First-principles data

RaIr2O6 (P-31m, no. 162) by r²SCAN -> hole mass (in the ab plane) 8.3 m_e, hole mass (along c) 2.7 m_e
La2N2Te (C2/c, no. 15) by r²SCAN -> hole mass (along b) 0.33 m_e, hole mass (at 30° from a) 1.0 m_e, hole mass (at 30° from the normal to the ab plane) 8.9 m_e
Ba2P2O7 (P1, no. 1) by r²SCAN -> hole mass (at 11° from a) 5.7 m_e, hole mass (at 12° from b) 11 m_e
Cs4OBrF (P2_1/m, no. 11) by r2SCAN+rVV10 -> hole mass (along b) 6.5 m_e, hole mass (at 18° from the normal to the bc plane) 22 m_e
Ca(NH2)2 (P2_1/c, no. 14) by r²SCAN -> hole mass (along [101]) 1.3 m_e, hole mass (along b) 1.3 m_e, hole mass (along [10−1]) 4.2 m_e
CoCrO3 (R-3, no. 148) by r2SCAN+U -> hole mass (in the ab plane) 6.6 m_e, hole mass (along c) 3.8 m_e
Ba2UOsO8 (P-1) by r²SCAN -> hole mass (at 20° from [01−1]) 9.0 m_e, hole mass (at 19° from a) 12 m_e, hole mass (at 21° from [10−1]) 39 m_e
Pb4SnF10 (R-3m, no. 166) by r²SCAN -> hole mass (in the ab plane) 2.4 m_e